{"formula": "AsSe2", "sg": "C2", "xc": "r²SCAN+D4", "interlayer sliding barrier [meV/Å²]": 3.84, "barrier height for layer gliding (at the higher-barrier gap where there are two) [meV/Å²]": 3.84}